| crystal | space group | method | band gap calculated with HISS [eV] | theoretical HISS minimum direct gap minus fundamental gap [eV] |
|---|---|---|---|---|
| CaMnSn | P4/nmm | HISS | 0.55 | 0.00 |